According to diffusion Monte Carlo on cohesion (with LDA's fixed nodes), Cs2BrCl in No. 166 has a cohesive energy E_coh from diffusion quantum Monte Carlo of 3.28 eV/atom.